First-principles data

HSE06 + SOC gives ScRhSi2 [No. 62] an intrinsic Seebeck coefficient along the c axis at 300 K of 2 uV/K, an intrinsic Seebeck coefficient along the c axis at 600 K of 3 uV/K and an intrinsic Seebeck coefficient along the c axis at 900 K of 2 uV/K.
HSE06 + SOC predicts that Cu2ZrTeSe2 [No. 12] has a Seebeck coefficient S of the undoped material at 300 K of 415 uV/K, a Seebeck coefficient S of the undoped material at 600 K of 221 uV/K and a Seebeck coefficient S of the undoped material at 900 K of 152 uV/K.
r²SCAN + SOC gives Cd4ZnS5 [No. 160] a Seebeck coefficient S of the undoped material at 900 K of -687 uV/K.
r²SCAN + SOC predicts that CaCuScTe3 [P21/m] (remark: The undoped crystal's own electrons and holes change the coefficient by 10 μV/K or more up to 10¹⁹ per cm³ at 600 K and up to 10²⁰ at 900 K, and the second set's often at heavier doping and lower temperature too. Those values, of which some even have their sign reversed, hang on the gap, and on giving electrons and holes the same relaxation time. r2SCAN usually makes a gap too narrow. HSE06 gives these bands a gap of 0.70 eV) has an undoped Seebeck coefficient along the third-best conducting direction at 300 K of 350 uV/K, an undoped Seebeck coefficient along the third-best conducting direction at 600 K of 271 uV/K and an undoped Seebeck coefficient along the third-best conducting direction at 900 K of 251 uV/K.
r²SCAN + SOC gives stannite-type Cu2ZnGeTe4 (remark: The undoped crystal's own electrons and holes change the coefficient by 10 μV/K or more up to 10²⁰ per cm³ at 300 K, up to 10²⁰ at 600 K and up to 10²⁰ at 900 K, and the second set's often at heavier doping and lower temperature too. Those values, of which some even have their sign reversed, hang on the overlap, and on giving electrons and holes the same relaxation time. r2SCAN can close a real gap. HSE06 gives these bands a gap of 0.22 eV) a Seebeck tensor component Saa at 300 K without doping of -11 uV/K, a Seebeck tensor component Saa at 600 K without doping of -18 uV/K, a Seebeck tensor component Saa at 900 K without doping of -19 uV/K, an intrinsic Seebeck coefficient along the c axis at 300 K of 7 uV/K, an intrinsic Seebeck coefficient along the c axis at 600 K of 17 uV/K and an intrinsic Seebeck coefficient along the c axis at 900 K of 36 uV/K.
r²SCAN + SOC gives Cu3PSe2S2 [Pmn21] (remark: The undoped crystal's own electrons and holes change the coefficient by 10 μV/K or more up to 10¹⁹ per cm³ at 900 K, and the second set's often at heavier doping and lower temperature too. Those values hang on the gap, and on giving electrons and holes the same relaxation time. r2SCAN usually makes a gap too narrow. HSE06 gives these bands a gap of 1.56 eV) a Seebeck coefficient S of the undoped material at 600 K of -195 uV/K and a Seebeck coefficient S of the undoped material at 900 K of -95 uV/K.
r²SCAN + SOC predicts that CuInTiS4 [Imma] (remark: The undoped crystal's own electrons and holes change the coefficient by 10 μV/K or more up to 10¹⁹ per cm³ at 300 K, up to 10²⁰ at 600 K and up to 10²¹ at 900 K, and the second set's often at heavier doping and lower temperature too. Those values hang on the gap, and on giving electrons and holes the same relaxation time. r2SCAN can close a real gap. HSE06 gives these bands a gap of 0.58 eV) has an intrinsic Seebeck coefficient along the c axis at 300 K of 104 uV/K, an intrinsic Seebeck coefficient along the c axis at 600 K of 161 uV/K and an intrinsic Seebeck coefficient along the c axis at 900 K of 128 uV/K.
HSE06 + SOC predicts that 1T-PtS2 has a Seebeck tensor component Saa at 600 K without doping of -571 uV/K, a Seebeck tensor component Saa at 900 K without doping of -331 uV/K and an intrinsic Seebeck coefficient along the c axis at 900 K of -154 uV/K.
r²SCAN + SOC predicts that YbMgGa4 [No. 187] (remark: The undoped crystal's own electrons and holes change the coefficient by 10 μV/K or more up to 10²¹ per cm³ at 300 K, up to 10²¹ at 600 K and up to 10²¹ at 900 K, and the second set's often at heavier doping and lower temperature too. Those values, of which some even have their sign reversed, hang on the overlap, and on giving electrons and holes the same relaxation time. r2SCAN can close a real gap. HSE06 gives these bands no gap) has a Seebeck tensor component Saa at 300 K without doping of -36 uV/K, a Seebeck tensor component Saa at 600 K without doping of -59 uV/K, a Seebeck tensor component Saa at 900 K without doping of -68 uV/K, an intrinsic Seebeck coefficient along the c axis at 300 K of -14 uV/K, an intrinsic Seebeck coefficient along the c axis at 600 K of -23 uV/K and an intrinsic Seebeck coefficient along the c axis at 900 K of -29 uV/K.
r²SCAN + SOC predicts that LaAg2BiS4 [P2/m] (remark: The undoped crystal's own electrons and holes change the coefficient by 10 μV/K or more up to 10¹⁹ per cm³ at 900 K, and the second set's often at heavier doping and lower temperature too. Those values hang on the gap, and on giving electrons and holes the same relaxation time. r2SCAN usually makes a gap too narrow. HSE06 gives these bands a gap of 1.05 eV) has a Seebeck coefficient S of the undoped material at 600 K of 79 uV/K and a Seebeck coefficient S of the undoped material at 900 K of 34 uV/K.
r²SCAN + SOC predicts that Ba3CrO6 [No. 36] (remark: The undoped crystal's own electrons and holes change the coefficient by 10 μV/K or more up to 10¹⁸ per cm³ at 600 K and up to 10¹⁹ at 900 K, and the second set's often at heavier doping and lower temperature too. Those values hang on the gap, and on giving electrons and holes the same relaxation time. r2SCAN usually makes a gap too narrow. HSE06 gives these bands a gap of 1.86 eV) has a Seebeck tensor component Saa at 600 K without doping of -878 uV/K, a Seebeck tensor component Saa at 900 K without doping of -513 uV/K, a Seebeck coefficient along b at zero doping and T = 600 K of -880 uV/K, a Seebeck coefficient along b at zero doping and T = 900 K of -577 uV/K, an intrinsic Seebeck coefficient along the c axis at 600 K of 810 uV/K and an intrinsic Seebeck coefficient along the c axis at 900 K of 553 uV/K.
r²SCAN + SOC gives RbAuTe [Pmma] (remark: The undoped crystal's own electrons and holes change the coefficient by 10 μV/K or more up to 10¹⁸ per cm³ at 900 K, and the second set's often at heavier doping and lower temperature too. Those values hang on the gap, and on giving electrons and holes the same relaxation time. r2SCAN usually makes a gap too narrow. HSE06 gives these bands a gap of 1.40 eV) a Seebeck tensor component Saa at 600 K without doping of -73 uV/K, a Seebeck tensor component Saa at 900 K without doping of -66 uV/K, a Seebeck coefficient along b at zero doping and T = 600 K of -167 uV/K, a Seebeck coefficient along b at zero doping and T = 900 K of -128 uV/K, an intrinsic Seebeck coefficient along the c axis at 600 K of -329 uV/K and an intrinsic Seebeck coefficient along the c axis at 900 K of -291 uV/K.
r²SCAN + SOC predicts that Ba2Pb [No. 62] (remark: The undoped crystal's own electrons and holes change the coefficient by 10 μV/K or more up to 10¹⁸ per cm³ at 300 K, up to 10¹⁹ at 600 K and up to 10²⁰ at 900 K, and the second set's often at heavier doping and lower temperature too. Those values, of which some even have their sign reversed, hang on the gap, and on giving electrons and holes the same relaxation time. r2SCAN usually makes a gap too narrow) has a Seebeck tensor component Saa at 300 K without doping of -124 uV/K, a Seebeck tensor component Saa at 600 K without doping of -38 uV/K, a Seebeck tensor component Saa at 900 K without doping of -71 uV/K, a Seebeck coefficient along b at zero doping and T = 300 K of -2 uV/K, a Seebeck coefficient along b at zero doping and T = 600 K of -43 uV/K and a Seebeck coefficient along b at zero doping and T = 900 K of -71 uV/K.
r²SCAN + SOC gives CdZn3O4 [No. 31] (remark: The undoped crystal's own electrons and holes change the coefficient by 10 μV/K or more up to 10¹⁹ per cm³ at 900 K, and the second set's often at heavier doping and lower temperature too. Those values, of which some even have their sign reversed, hang on the gap, and on giving electrons and holes the same relaxation time. r2SCAN usually makes a gap too narrow. HSE06 gives these bands a gap of 1.98 eV) a Seebeck coefficient S of the undoped material at 600 K of -542 uV/K and a Seebeck coefficient S of the undoped material at 900 K of -355 uV/K.
r²SCAN + SOC predicts that HgCd2Se3 [No. 9] (remark: The undoped crystal's own electrons and holes change the coefficient by 10 μV/K or more up to 10¹⁸ per cm³ at 600 K and up to 10¹⁹ at 900 K, and the second set's often at heavier doping and lower temperature too. Those values, of which some even have their sign reversed, hang on the gap, and on giving electrons and holes the same relaxation time. r2SCAN usually makes a gap too narrow. HSE06 gives these bands a gap of 0.81 eV) has a thermopower S (undoped, best-conducting direction, 300 K) of -513 uV/K, a thermopower S (undoped, best-conducting direction, 600 K) of -251 uV/K, a thermopower S (undoped, best-conducting direction, 900 K) of -168 uV/K, an intrinsic Seebeck coefficient along the second most conductive axis at 300 K of -518 uV/K, an intrinsic Seebeck coefficient along the second most conductive axis at 600 K of -253 uV/K and an intrinsic Seebeck coefficient along the second most conductive axis at 900 K of -169 uV/K.
r²SCAN + SOC predicts that Ca4Ni3C5 [No. 12] (remark: The undoped crystal's own electrons and holes change the coefficient by 10 μV/K or more up to 10²¹ per cm³ at 300 K, up to 10²¹ at 600 K and up to 10²¹ at 900 K, and the second set's often at heavier doping and lower temperature too. Those values, of which some even have their sign reversed, hang on the overlap, and on giving electrons and holes the same relaxation time. r2SCAN can close a real gap. HSE06 gives these bands no gap) has a thermopower S (undoped, best-conducting direction, 300 K) of -27 uV/K, a thermopower S (undoped, best-conducting direction, 600 K) of -51 uV/K, a thermopower S (undoped, best-conducting direction, 900 K) of -70 uV/K, an intrinsic Seebeck coefficient along the second most conductive axis at 300 K of 50 uV/K, an intrinsic Seebeck coefficient along the second most conductive axis at 600 K of 75 uV/K and an intrinsic Seebeck coefficient along the second most conductive axis at 900 K of 84 uV/K.
HSE06 + SOC predicts that Bi2MgS4 [No. 12] has a thermopower S (undoped, best-conducting direction, 900 K) of -614 uV/K.
HSE06 + SOC predicts that Sc2Se3 [No. 70] has a Seebeck tensor component Saa at 900 K without doping of -133 uV/K, a Seebeck coefficient along b at zero doping and T = 600 K of -104 uV/K, a Seebeck coefficient along b at zero doping and T = 900 K of -85 uV/K and an intrinsic Seebeck coefficient along the c axis at 900 K of -40 uV/K.
r²SCAN + SOC gives Re2SbO6 [C2/c] (remark: The undoped crystal's own electrons and holes change the coefficient by 10 μV/K or more up to 10²¹ per cm³ at 300 K, up to 10²¹ at 600 K and up to 10²¹ at 900 K, and the second set's often at heavier doping and lower temperature too. Those values, of which some even have their sign reversed, hang on the overlap, and on giving electrons and holes the same relaxation time. r2SCAN can close a real gap. HSE06 gives these bands no gap) a thermopower S (undoped, best-conducting direction, 300 K) of -4 uV/K, a thermopower S (undoped, best-conducting direction, 600 K) of -4 uV/K, a thermopower S (undoped, best-conducting direction, 900 K) of -2 uV/K, an intrinsic Seebeck coefficient along the second most conductive axis at 300 K of -15 uV/K, an intrinsic Seebeck coefficient along the second most conductive axis at 600 K of -26 uV/K and an intrinsic Seebeck coefficient along the second most conductive axis at 900 K of -27 uV/K.
r²SCAN + SOC predicts that Rh2S3 [No. 60] (remark: The undoped crystal's own electrons and holes change the coefficient by 10 μV/K or more up to 10¹⁹ per cm³ at 600 K and up to 10²⁰ at 900 K, and the second set's often at heavier doping and lower temperature too. Those values hang on the gap, and on giving electrons and holes the same relaxation time. r2SCAN usually makes a gap too narrow) has a Seebeck coefficient S of the undoped material at 300 K of 181 uV/K and a Seebeck coefficient S of the undoped material at 600 K of 67 uV/K.
r²SCAN + SOC predicts that AgSbTeO6 [No. 163] (remark: The undoped crystal's own electrons and holes change the coefficient by 10 μV/K or more up to 10¹⁸ per cm³ at 600 K and up to 10²⁰ at 900 K, and the second set's often at heavier doping and lower temperature too. Those values, of which some even have their sign reversed, hang on the gap, and on giving electrons and holes the same relaxation time. r2SCAN usually makes a gap too narrow. HSE06 gives these bands a gap of 1.85 eV) has a Seebeck coefficient S of the undoped material at 600 K of -363 uV/K and a Seebeck coefficient S of the undoped material at 900 K of -262 uV/K.
HSE06 + SOC gives Sb2Se3 [No. 43] an intrinsic Seebeck coefficient along the c axis at 300 K of 76 uV/K, an intrinsic Seebeck coefficient along the c axis at 600 K of 105 uV/K and an intrinsic Seebeck coefficient along the c axis at 900 K of 100 uV/K.
HSE06 + SOC gives GeSb4S7 [No. 11] a Seebeck coefficient S of the undoped material at 900 K of -475 uV/K.
r²SCAN + SOC gives Ag2In2SiSe6 [No. 9] (remark: The undoped crystal's own electrons and holes change the coefficient by 10 μV/K or more up to 10¹⁸ per cm³ at 900 K, and the second set's often at heavier doping and lower temperature too. Those values hang on the gap, and on giving electrons and holes the same relaxation time. r2SCAN usually makes a gap too narrow. HSE06 gives these bands a gap of 1.41 eV) a thermopower S (undoped, best-conducting direction, 600 K) of -618 uV/K, a thermopower S (undoped, best-conducting direction, 900 K) of -459 uV/K, an intrinsic Seebeck coefficient along the second most conductive axis at 600 K of -520 uV/K, an intrinsic Seebeck coefficient along the second most conductive axis at 900 K of -446 uV/K, an undoped Seebeck coefficient along the third-best conducting direction at 600 K of -670 uV/K and an undoped Seebeck coefficient along the third-best conducting direction at 900 K of -376 uV/K.
r²SCAN + SOC predicts that NaNbN2 [No. 166] has a Seebeck coefficient S of the undoped material at 600 K of 286 uV/K and a Seebeck coefficient S of the undoped material at 900 K of 146 uV/K.
r²SCAN + SOC predicts that CuCd2InS4 [No. 121] (remark: The undoped crystal's own electrons and holes change the coefficient by 10 μV/K or more up to 10¹⁸ per cm³ at 600 K and up to 10¹⁹ at 900 K, and the second set's often at heavier doping and lower temperature too. Those values, of which some even have their sign reversed, hang on the gap, and on giving electrons and holes the same relaxation time. r2SCAN usually makes a gap too narrow. HSE06 gives these bands a gap of 1.47 eV) has a Seebeck tensor component Saa at 600 K without doping of -402 uV/K, a Seebeck tensor component Saa at 900 K without doping of -267 uV/K, an intrinsic Seebeck coefficient along the c axis at 600 K of -397 uV/K and an intrinsic Seebeck coefficient along the c axis at 900 K of -267 uV/K.
r²SCAN + SOC predicts that Hg3CdSe4 [No. 31] (remark: The undoped crystal's own electrons and holes change the coefficient by 10 μV/K or more up to 10¹⁹ per cm³ at 300 K, up to 10²⁰ at 600 K and up to 10²⁰ at 900 K, and the second set's often at heavier doping and lower temperature too. Those values, of which some even have their sign reversed, hang on the gap, and on giving electrons and holes the same relaxation time. r2SCAN can close a real gap. HSE06 gives these bands a gap of 0.21 eV) has a Seebeck tensor component Saa at 300 K without doping of -76 uV/K, a Seebeck tensor component Saa at 600 K without doping of -72 uV/K, a Seebeck tensor component Saa at 900 K without doping of -69 uV/K, a Seebeck coefficient along b at zero doping and T = 300 K of -77 uV/K, a Seebeck coefficient along b at zero doping and T = 600 K of -72 uV/K and a Seebeck coefficient along b at zero doping and T = 900 K of -68 uV/K.
r²SCAN + SOC predicts that Ho2Mo2C3 [C2/m] (remark: The undoped crystal's own electrons and holes change the coefficient by 10 μV/K or more up to 10²¹ per cm³ at 300 K, up to 10²¹ at 600 K and up to 10²¹ at 900 K, and the second set's often at heavier doping and lower temperature too. Those values, of which some even have their sign reversed, hang on the overlap, and on giving electrons and holes the same relaxation time. r2SCAN can close a real gap) has a thermopower S (undoped, best-conducting direction, 300 K) of -2 uV/K, a thermopower S (undoped, best-conducting direction, 600 K) of -2 uV/K, a thermopower S (undoped, best-conducting direction, 900 K) of -1 uV/K, an intrinsic Seebeck coefficient along the second most conductive axis at 300 K of -12 uV/K, an intrinsic Seebeck coefficient along the second most conductive axis at 600 K of -18 uV/K and an intrinsic Seebeck coefficient along the second most conductive axis at 900 K of -19 uV/K.
HSE06 + SOC gives BaAl2Si2 [No. 62] an intrinsic Seebeck coefficient along the c axis at 300 K of 41 uV/K, an intrinsic Seebeck coefficient along the c axis at 600 K of 42 uV/K and an intrinsic Seebeck coefficient along the c axis at 900 K of 46 uV/K.
r²SCAN + SOC predicts that half-Heusler HfRhBi (remark: The undoped crystal's own electrons and holes change the coefficient by 10 μV/K or more up to 10¹⁸ per cm³ at 600 K and up to 10¹⁹ at 900 K, and the second set's often at heavier doping and lower temperature too. Those values hang on the gap, and on giving electrons and holes the same relaxation time. HSE06 gives these bands a gap of 0.76 eV) has a Seebeck coefficient S of the undoped material at 300 K of -421 uV/K, a Seebeck coefficient S of the undoped material at 600 K of -144 uV/K and a Seebeck coefficient S of the undoped material at 900 K of -62 uV/K.
r²SCAN + SOC gives anti-ReO3 Cu3N (remark: The undoped crystal's own electrons and holes change the coefficient by 10 μV/K or more up to 10¹⁸ per cm³ at 300 K, up to 10²⁰ at 600 K and up to 10²⁰ at 900 K, and the second set's often at heavier doping and lower temperature too. Those values, of which some even have their sign reversed, hang on the gap, and on giving electrons and holes the same relaxation time. r2SCAN usually makes a gap too narrow. HSE06 gives these bands a gap of 0.76 eV) a Seebeck coefficient S of the undoped material at 300 K of -238 uV/K, a Seebeck coefficient S of the undoped material at 600 K of -176 uV/K and a Seebeck coefficient S of the undoped material at 900 K of -149 uV/K.
r²SCAN + SOC predicts that Sr2ZnP2 [No. 36] has a Seebeck tensor component Saa at 600 K without doping of -259 uV/K, a Seebeck tensor component Saa at 900 K without doping of -236 uV/K, a Seebeck coefficient along b at zero doping and T = 600 K of 330 uV/K, a Seebeck coefficient along b at zero doping and T = 900 K of 313 uV/K, an intrinsic Seebeck coefficient along the c axis at 600 K of -439 uV/K and an intrinsic Seebeck coefficient along the c axis at 900 K of -316 uV/K.